DFT results

Crystal, Symmetry, Theory, Result
orthorhombic BaHfF6, "Cmme, no. 67", r²SCAN, cell volume (32 atoms) 475.2 Å³
TaAs, I41md, DFT-LDA, cell volume 134.6 Å³; number of atoms in the cell 8
ScP, F-43m, r²SCAN+rVV10, cell volume 206.2 Å³; number of formula units Z 4
BaSr2Sb2, P-3m1, vdW-DF3-opt1, cell volume 195.1 Å³; number of formula units Z 1